Simulation summary

## UFe₄C₄ (I4/m)
mBEEF results
theoretical band gap: 0.0 eV